hafnium ruthenium antimonide (Hf2Ru3Sb2) (R3m) / r²SCAN with spin–orbit coupling (remark: The undoped crystal's own electrons and holes change the coefficient by 10 μV/K or more up to 10¹⁸ per cm³ at 600 K and up to 10¹⁹ at 900 K, and the second set's often at heavier doping and lower temperature too. Those values hang on the gap, and on giving electrons and holes the same relaxation time. HSE06 gives these bands a gap of 1.05 eV) / undoped Seebeck coefficient (a, 600 K): 486 μV/K / undoped Seebeck coefficient (a, 900 K): 354 μV/K / undoped Seebeck coefficient (c, 600 K): 414 μV/K / undoped Seebeck coefficient (c, 900 K): 290 μV/K
lanthanum telluride (LaTe2) (P4/nmm) / r²SCAN with spin–orbit coupling (remark: The undoped crystal's own electrons and holes change the coefficient by 10 μV/K or more up to 10²⁰ per cm³ at 300 K, up to 10²¹ at 600 K and up to 10²¹ at 900 K, and the second set's often at heavier doping and lower temperature too. Those values hang on the overlap, and on giving electrons and holes the same relaxation time. r2SCAN can close a real gap) / undoped Seebeck coefficient (a, 300 K): 1 μV/K / undoped Seebeck coefficient (a, 600 K): 2 μV/K / undoped Seebeck coefficient (a, 900 K): 3 μV/K
ZnIn2Se3S (P1) / r²SCAN with spin–orbit coupling / undoped Seebeck coefficient (900 K): -561 μV/K
niobium iridium germanide (NbIrGe) (Pnma) / r²SCAN with spin–orbit coupling (remark: The undoped crystal's own electrons and holes change the coefficient by 10 μV/K or more up to 10²¹ per cm³ at 300 K, up to 10²¹ at 600 K and up to 10²¹ at 900 K, and the second set's often at heavier doping and lower temperature too. Those values, of which some even have their sign reversed, hang on the overlap, and on giving electrons and holes the same relaxation time) / undoped Seebeck coefficient (c, 300 K): 21 μV/K / undoped Seebeck coefficient (c, 600 K): 21 μV/K / undoped Seebeck coefficient (c, 900 K): 14 μV/K
barium calcium magnesium antimonide (BaCaMgSb2) (Cmc21) / r²SCAN with spin–orbit coupling (remark: The undoped crystal's own electrons and holes change the coefficient by 10 μV/K or more up to 10¹⁸ per cm³ at 600 K and up to 10¹⁹ at 900 K, and the second set's often at heavier doping and lower temperature too. Those values hang on the gap, and on giving electrons and holes the same relaxation time. r2SCAN usually makes a gap too narrow. HSE06 gives these bands a gap of 0.63 eV) / undoped Seebeck coefficient (900 K): -64 μV/K
barium platinum arsenide (BaPt4As6) (C2/c) / r²SCAN with spin–orbit coupling (remark: The undoped crystal's own electrons and holes change the coefficient by 10 μV/K or more up to 10¹⁸ per cm³ at 600 K and up to 10¹⁹ at 900 K, and the second set's often at heavier doping and lower temperature too. Those values, of which some even have their sign reversed, hang on the gap, and on giving electrons and holes the same relaxation time. r2SCAN usually makes a gap too narrow. HSE06 gives these bands a gap of 0.64 eV) / undoped Seebeck coefficient (best conducting, 300 K): -480 μV/K / undoped Seebeck coefficient (best conducting, 600 K): -277 μV/K / undoped Seebeck coefficient (best conducting, 900 K): -210 μV/K / undoped Seebeck coefficient (second, 300 K): 55 μV/K / undoped Seebeck coefficient (second, 600 K): 33 μV/K
CuGaSeS (Cc) / HSE06 with spin–orbit coupling / undoped Seebeck coefficient (900 K): -610 μV/K
strontium indium nitride (SrIn2N2) (P63/mmc) / r²SCAN with spin–orbit coupling (remark: The undoped crystal's own electrons and holes change the coefficient by 10 μV/K or more up to 10¹⁹ per cm³ at 900 K, and the second set's often at heavier doping and lower temperature too. Those values hang on the gap, and on giving electrons and holes the same relaxation time. r2SCAN usually makes a gap too narrow. HSE06 gives these bands a gap of 1.12 eV) / undoped Seebeck coefficient (a, 600 K): -482 μV/K / undoped Seebeck coefficient (a, 900 K): -334 μV/K / undoped Seebeck coefficient (c, 600 K): -111 μV/K
lanthanum copper magnesium selenide (LaCuMgSe3) (P21/m) / HSE06 with spin–orbit coupling / undoped Seebeck coefficient (900 K): -371 μV/K
ordered Hg0.5Cd0.5Te (Pmn21) / HSE06 with spin–orbit coupling / undoped Seebeck coefficient (c, 300 K): -697 μV/K / undoped Seebeck coefficient (c, 600 K): -339 μV/K / undoped Seebeck coefficient (c, 900 K): -224 μV/K
indium oxide (InO) (I4/mmm) / r²SCAN with spin–orbit coupling / undoped Seebeck coefficient (600 K): -332 μV/K / undoped Seebeck coefficient (900 K): -229 μV/K
SnGeTe2 (Pnma) / r²SCAN with spin–orbit coupling (remark: The undoped crystal's own electrons and holes change the coefficient by 10 μV/K or more up to 10¹⁸ per cm³ at 300 K, up to 10¹⁹ at 600 K and up to 10²⁰ at 900 K, and the second set's often at heavier doping and lower temperature too. Those values, of which some even have their sign reversed, hang on the gap, and on giving electrons and holes the same relaxation time. r2SCAN usually makes a gap too narrow. HSE06 gives these bands a gap of 0.47 eV) / undoped Seebeck coefficient (b, 300 K): -285 μV/K / undoped Seebeck coefficient (b, 600 K): -145 μV/K / undoped Seebeck coefficient (b, 900 K): -101 μV/K
strontium phosphide (SrP2) (P21/c) / HSE06 with spin–orbit coupling / undoped Seebeck coefficient (best conducting, 900 K): -228 μV/K / undoped Seebeck coefficient (third, 900 K): -423 μV/K
BaInGeF (P4/nmm) / HSE06 with spin–orbit coupling / undoped Seebeck coefficient (600 K): 5 μV/K / undoped Seebeck coefficient (900 K): 14 μV/K
Ca5As3F (I4/mcm) / HSE06 with spin–orbit coupling / undoped Seebeck coefficient (900 K): -61 μV/K
marcasite-type RuSb2 (Pnnm) / HSE06 with spin–orbit coupling / undoped Seebeck coefficient (a, 300 K): 108 μV/K / undoped Seebeck coefficient (a, 600 K): 94 μV/K / undoped Seebeck coefficient (a, 900 K): 86 μV/K / undoped Seebeck coefficient (b, 300 K): 685 μV/K / undoped Seebeck coefficient (b, 600 K): 449 μV/K / undoped Seebeck coefficient (b, 900 K): 368 μV/K
Ti2GeO6 (P42/mnm) / r²SCAN with spin–orbit coupling / undoped Seebeck coefficient (900 K): -134 μV/K
In2Te2S (C2/m) / r²SCAN with spin–orbit coupling / undoped Seebeck coefficient (best conducting, 900 K): -457 μV/K / undoped Seebeck coefficient (second, 900 K): -784 μV/K
ordered Ba0.8Sr0.2SnO3 (P4/mmm) / r²SCAN with spin–orbit coupling / undoped Seebeck coefficient (a, 900 K): -742 μV/K
scandium iridium boride (ScIr3B4) (P63/m) / r²SCAN with spin–orbit coupling (remark: The undoped crystal's own electrons and holes change the coefficient by 10 μV/K or more up to 10²¹ per cm³ at 300 K, up to 10²¹ at 600 K and up to 10²¹ at 900 K, and the second set's often at heavier doping and lower temperature too. Those values hang on the overlap, and on giving electrons and holes the same relaxation time. r2SCAN can close a real gap. HSE06 gives these bands no gap) / undoped Seebeck coefficient (a, 300 K): 36 μV/K / undoped Seebeck coefficient (a, 600 K): 41 μV/K / undoped Seebeck coefficient (a, 900 K): 31 μV/K / undoped Seebeck coefficient (c, 300 K): 18 μV/K / undoped Seebeck coefficient (c, 600 K): 11 μV/K / undoped Seebeck coefficient (c, 900 K): -5 μV/K
Ag5(AsO4)F2 (Amm2) / r²SCAN with spin–orbit coupling (remark: The undoped crystal's own electrons and holes change the coefficient by 10 μV/K or more up to 10²⁰ per cm³ at 300 K, up to 10²⁰ at 600 K and up to 10²¹ at 900 K, and the second set's often at heavier doping and lower temperature too. Those values, of which some even have their sign reversed, hang on the gap, and on giving electrons and holes the same relaxation time. r2SCAN usually makes a gap too narrow. HSE06 gives these bands a gap of 1.15 eV) / undoped Seebeck coefficient (a, 300 K): -31 μV/K / undoped Seebeck coefficient (a, 600 K): -28 μV/K / undoped Seebeck coefficient (a, 900 K): -39 μV/K / undoped Seebeck coefficient (b, 300 K): -166 μV/K / undoped Seebeck coefficient (b, 600 K): -136 μV/K / undoped Seebeck coefficient (b, 900 K): -129 μV/K
silver cadmium aluminum telluride (AgCd2AlTe4) (I-42m) / r²SCAN with spin–orbit coupling / undoped Seebeck coefficient (a, 900 K): -490 μV/K / undoped Seebeck coefficient (c, 900 K): -457 μV/K
GeAsSe (C2/m) / r²SCAN with spin–orbit coupling (remark: The undoped crystal's own electrons and holes change the coefficient by 10 μV/K or more up to 10¹⁸ per cm³ at 600 K and up to 10¹⁹ at 900 K, and the second set's often at heavier doping and lower temperature too. Those values, of which some even have their sign reversed, hang on the gap, and on giving electrons and holes the same relaxation time. r2SCAN usually makes a gap too narrow. HSE06 gives these bands a gap of 1.06 eV) / undoped Seebeck coefficient (best conducting, 600 K): 113 μV/K / undoped Seebeck coefficient (best conducting, 900 K): 37 μV/K / undoped Seebeck coefficient (second, 600 K): -574 μV/K / undoped Seebeck coefficient (second, 900 K): -429 μV/K / undoped Seebeck coefficient (third, 600 K): -186 μV/K / undoped Seebeck coefficient (third, 900 K): -122 μV/K
copper phosphide (CuP10) (P-1) / HSE06 with spin–orbit coupling / undoped Seebeck coefficient (best conducting, 900 K): -193 μV/K / undoped Seebeck coefficient (second, 900 K): -210 μV/K / undoped Seebeck coefficient (third, 900 K): -911 μV/K
Y3Ag3SnS8 (R-3m) / r²SCAN with spin–orbit coupling (remark: The undoped crystal's own electrons and holes change the coefficient by 10 μV/K or more up to 10¹⁹ per cm³ at 600 K and up to 10²⁰ at 900 K, and the second set's often at heavier doping and lower temperature too. Those values, of which some even have their sign reversed, hang on the gap, and on giving electrons and holes the same relaxation time. r2SCAN usually makes a gap too narrow. HSE06 gives these bands a gap of 1.05 eV) / undoped Seebeck coefficient (300 K): -96 μV/K / undoped Seebeck coefficient (600 K): -48 μV/K / undoped Seebeck coefficient (900 K): -39 μV/K
strontium aluminum silicide (Sr3Al2Si2) (Immm) / r²SCAN with spin–orbit coupling (remark: The undoped crystal's own electrons and holes change the coefficient by 10 μV/K or more up to 10²¹ per cm³ at 300 K, up to 10²¹ at 600 K and up to 10²¹ at 900 K, and the second set's often at heavier doping and lower temperature too. Those values, of which some even have their sign reversed, hang on the overlap, and on giving electrons and holes the same relaxation time. r2SCAN can close a real gap. HSE06 gives these bands no gap) / undoped Seebeck coefficient (a, 300 K): -9 μV/K / undoped Seebeck coefficient (a, 600 K): -18 μV/K / undoped Seebeck coefficient (a, 900 K): -25 μV/K / undoped Seebeck coefficient (b, 600 K): 14 μV/K / undoped Seebeck coefficient (b, 900 K): 16 μV/K
HfSeS (P3m1) / r²SCAN with spin–orbit coupling (remark: The undoped crystal's own electrons and holes change the coefficient by 10 μV/K or more up to 10¹⁸ per cm³ at 900 K, and the second set's often at heavier doping and lower temperature too. Those values hang on the gap, and on giving electrons and holes the same relaxation time. r2SCAN usually makes a gap too narrow. HSE06 gives these bands a gap of 1.28 eV) / undoped Seebeck coefficient (a, 600 K): 23 μV/K / undoped Seebeck coefficient (a, 900 K): -62 μV/K / undoped Seebeck coefficient (c, 600 K): 286 μV/K / undoped Seebeck coefficient (c, 900 K): 372 μV/K
YAg2SbS4 (P2/m) / HSE06 with spin–orbit coupling / undoped Seebeck coefficient (600 K): 40 μV/K / undoped Seebeck coefficient (900 K): 20 μV/K
ordered ZrSb0.5P0.5 (P63/mmc) / HSE06 with spin–orbit coupling / undoped Seebeck coefficient (a, 300 K): -22 μV/K / undoped Seebeck coefficient (a, 600 K): -23 μV/K / undoped Seebeck coefficient (a, 900 K): -17 μV/K / undoped Seebeck coefficient (c, 300 K): -25 μV/K / undoped Seebeck coefficient (c, 600 K): -34 μV/K / undoped Seebeck coefficient (c, 900 K): -36 μV/K
Ag2HgSiSe2S2 (Fmm2) / r²SCAN with spin–orbit coupling (remark: The undoped crystal's own electrons and holes change the coefficient by 10 μV/K or more up to 10¹⁸ per cm³ at 600 K and up to 10¹⁹ at 900 K, and the second set's often at heavier doping and lower temperature too. Those values, of which some even have their sign reversed, hang on the gap, and on giving electrons and holes the same relaxation time. r2SCAN usually makes a gap too narrow. HSE06 gives these bands a gap of 1.08 eV) / undoped Seebeck coefficient (a, 300 K): -238 μV/K / undoped Seebeck coefficient (a, 600 K): -98 μV/K / undoped Seebeck coefficient (a, 900 K): -64 μV/K / undoped Seebeck coefficient (b, 300 K): -626 μV/K / undoped Seebeck coefficient (b, 600 K): -334 μV/K / undoped Seebeck coefficient (b, 900 K): -250 μV/K
barium calcium bismuth selenide (Ba2Ca2Bi2Se) (I4/mmm) / HSE06 with spin–orbit coupling / undoped Seebeck coefficient (300 K): 55 μV/K / undoped Seebeck coefficient (600 K): 30 μV/K / undoped Seebeck coefficient (900 K): 23 μV/K
MoO3 (Cmcm) / r²SCAN with spin–orbit coupling (remark: The undoped crystal's own electrons and holes change the coefficient by 10 μV/K or more up to 10¹⁸ per cm³ at 300 K, up to 10²⁰ at 600 K and up to 10²⁰ at 900 K, and the second set's often at heavier doping and lower temperature too. Those values, of which some even have their sign reversed, hang on the gap, and on giving electrons and holes the same relaxation time. r2SCAN usually makes a gap too narrow. HSE06 gives these bands a gap of 1.10 eV) / undoped Seebeck coefficient (c, 300 K): -406 μV/K / undoped Seebeck coefficient (c, 600 K): -219 μV/K / undoped Seebeck coefficient (c, 900 K): -161 μV/K